Computed values

* TlAc2PaS6 in R3: r2SCAN+rVV10 mean atomic volume 30 Å³/atom